First-principles data

- Ta2O5 [Cmmm]: PET-MAD-S 1.6+D3(BJ) (machine-learned potential) unit cell volume (14 atoms) 192.1 Å³, volume per atom 13.72 Å³
- ZrTiAs₂Se₂ [Imm2, No. 44]: PET-OMAD-S (machine-learned potential) volume of the conventional unit cell 225.2 Å³, number of formula units Z 2